Calculated properties

compound & symmetry & functional & result \\
\hline
LaAl₂Ga₂ & P3̄m1, no. 164 & PBEsol & lowest optical phonon at the zone centre (negative if imaginary) 71.13 cm⁻¹ \\
GaTeCl & Pnnm, no. 58 & DD-r²SCANH with spin-orbit coupling & theoretical band gap 3.4 eV \\
GeAsP & Cmc2₁, no. 36 & r²SCAN+rVV10 & formation energy 0.0 eV/atom \\
ZnPd(CN)4 & P42/mcm & r2SCAN & formation energy 0.2 eV/atom \\